Calculated properties

orthorhombic Cs₂KAuO in Cmcm
functional: r²SCAN+rVV10
ΔHf: -0.83 eV/atom

tetragonal ZrBeAl₂ in P4/mmm
functional: a learned potential, on a structure that the potential relaxed and DFT didn't
MLIP-relaxed volume (no DFT relaxation): 15.44 Å³ per atom
energy of formation ΔEf from a machine-learned interatomic potential at the geometry optimized with that potential rather than DFT: -0.386 eV/atom
energy relative to competing phases from a machine-learning potential, on a geometry optimized with the potential but not with DFT: 74 meV atom⁻¹